Simulation summary

| compound | symmetry | case | functional | remark | result | measured |
|---|---|---|---|---|---|---|
| C15 ZrMo2 | Fd-3m | - | GGA-PBEsol | - | frequency of the lowest Γ-point optical mode (negative values denote imaginary frequencies) 170.8 cm-1; λep 0.294; mean free path of electrons at room temperature 9.439 nm | - |
| Mg-Ni-Ru-Sn compound Mg2NiRu3Sn2 | R3m | - | r²SCAN | - | magnetic moment per atom 0.00 μB per atom | - |
| mercury zirconium chloride Hg4ZrCl5 | Amm2 | - | r2SCAN+D4 | - | volume per atom 30.7 Å^3/atom | - |
| α-Ga2O3 | R-3c | - | r²SCAN | - | calculated band-gap energy 3.43 eV | band gap 5.1 eV (α, corundum) |
| BaB2H2 | P-3m1 | - | MACE-MPA-0 (machine-learned potential) | - | frequency of the lowest Γ-point optical mode (negative values denote imaginary frequencies) -181.4 cm-1 | - |
| In2SeS | P-6m2 | +1.5% biaxial strain in the (0001) plane, other dimensions held | PBEsol+D3(BJ) | doubtful: it includes the strain energy of another functional's geometry | energy relative to the unstrained structure 14.56 meV/atom | - |
| rhenium manganese silicide ReMnSi | Pnma | - | r²SCAN | - | magnetization μ_0M (r2SCAN) 0.00 T | - |
| lithium copper arsenide Li2CuAs | P6_3/mmc | - | GGA-PBEsol | - | formation energy from the elements -0.52 eV/atom | - |
| Zr2PbN | P63/mmc | - | r²SCAN | - | D_calc 9.35 g/cc; energy relative to the most stable decomposition products 36 meV/atom; atomisation energy per atom 5.85 eV/atom; DOS at the Fermi level 0.45 per eV per atom | - |
| Li2BaW2O8 | P321 | - | HSE | - | calculated band-gap energy 6.68 eV | - |
| LuNi2B2C | I4/mmm | - | GGA-PBE | - | DOS near EF (about ±0.2 eV) 0.503 states/eV per atom | - |
| K2Zn3Si2Se8 | C2 | - | r2SCAN+rVV10 | - | formation energy from the elements -0.85 eV/atom | - |
| sphalerite (ZnS) | - | -1.5% uniaxial deformation along [111] | HSE06@PBE | - | calculated Eg^dir 3.375 eV | unstrained ZnS (zinc-blende, F-43m): band gap 3.67 eV (298 K, direct, optical absorption) |
| titanium tungsten nitride TiWN2 | P-6m2 | constrained to the HfWN2 lattice | GGA-PBEsol | - | mean distance to the closest neighbouring atom 2.201 angstrom; average of the 6 shortest interatomic distances from the Ti site 2.295 angstrom | - |
| Ni3In2Se2 shandite | - | compare: mixture | DFT-LDA | - | calculated Kohn–Sham gap in the local-density approximation (LDA) 0.00 eV | - |
| Lu2IrPd | Fm-3m | - | r²SCAN | - | magnetic moment per atom 0.00 μB per atom | - |
| Ga2SeS | P-3m1 | freestanding sheet, 1-layer-thick film | DFT-LDA | - | cleavage energy 0.14 J/m² | - |
| MoSiC2 | P-4m2 | - | GGA-PBEsol | - | frequency of the lowest Γ-point optical mode (negative values denote imaginary frequencies) 191.2 cm-1 | - |
| CaSn2O5 | Cmcm | - | r²SCAN | or more | mh* along the heaviest direction 50 mₑ | - |
| tetragonal BaO2 | - | (001) surface plane, 10.4 Å slab | MS2 | - | calculated band-gap energy 2.79 eV | - |
| ZrS2 | - | sheet | LAK | - | calculated band-gap energy 1.86 eV | - |
| beta-cristobalite SiO2 | I-42d | (110) in-plane biaxial strain of -4.5% | GLLB-SC | - | calculated band-gap energy 10.57 eV | unstrained SiO2 (phase not stated): band gap 9.0 eV (indirect) |
| body-centered cubic K | - | (110) in-plane biaxial strain of -0.8% | r²SCAN | - | DOS near EF (about ±0.2 eV) 0.701 states/eV per atom; average band velocity magnitude at EF 8.979 10⁵ m/s; direction-averaged Drude plasma frequency 4.252 eV; ρ0λ averaged over transport directions 22.83 10⁻¹⁶ Ω m²; energy relative to the unstrained structure 0.165 meV/atom; average of the two in-plane principal stresses (tension taken as positive) -0.048 GPa | unstrained K (Im-3m): plasma energy 3.84 eV (300 K, extrapolated from infrared, Drude fit from infrared) |
| Be4GaAsTe4 | Pmn2_1 | - | HSE | - | calculated band-gap energy 2.42 eV | - |
| cubic perovskite CsZnF3 | - | - | r²SCAN | - | formation energy from the elements -2.75 eV/atom | - |
| copper scandium gallium oxide Cu3Sc2GaO6 | C2/m | - | PET-OMAD-S (machine-learned potential) | - | Voigt–Reuss–Hill shear modulus 49.47 GPa; VRH Young's modulus 133.6 GPa; Γ-point frequency of the computational cell's topmost phonon branch 688.1 cm-1; mixing energy relative to CuGaO2 and CuScO2 in the R-3m structure 27.62 meV/atom; Poisson's ratio (Voigt–Reuss–Hill average) 0.350; vL (polycrystal) 6.465 km s⁻¹ | - |
| Pr-Pd-Hg-Tl compound PrPd2Hg4Tl3 | I-4m2 | - | GGA-PBEsol | - | formation energy from the elements -0.27 eV/atom | - |
| Mo-Ru-Al compound Mo3Ru2Al | P4/mmm | constrained to the Ta3Ru2Al lattice | r²SCAN | - | DOS near EF (about ±0.2 eV) 1.030 states/eV per atom; direction-averaged Drude plasma frequency 4.561 eV; Drude ħω_p (ab-plane component) 5.362 eV; c-axis Drude plasma frequency 2.212 eV; ρ0λ averaged over transport directions 9.024 10⁻¹⁶ Ω m²; in-plane ρλ product 6.497 10⁻¹⁶ Ω m² | - |
| manganese silicide Mn3Si | Pm-3n | - | r²SCAN | - | maximum local moment m_max 2.92 μ_B; magnetic polarization J 0.00 T; absolute spin polarisation at the Fermi level 0.0 %; energy of the lowest non-ferromagnetic order relative to the ferromagnetic state -192 meV per magnetic atom | Mn3Si (DO3, Fm-3m): ordered moment 1.72 μB (for Mn, B site) |
| NaLa2H2S2 | R-3m | - | r²SCAN | - | maximum local moment m_max 0.06 μ_B; magnetic polarization J 0.06 T; absolute spin polarisation at the Fermi level 79 % | - |
| TiTaB4 | P6/mmm | - | GGA-PBEsol | - | 300 K nanowire resistivity for a square cross section 8 nm on a side 15.3 micro-ohm cm | - |
| calcium copper sulfide CaCu2S2 | P4_2/m | - | HSE | - | calculated band-gap energy 1.81 eV | - |